- Pd7Ag6 (R-3m), (10-11) surface, 4.4 Å film: PET-MAD-S 1.6 (machine-learned potential) γ_surf 1.25 J/m²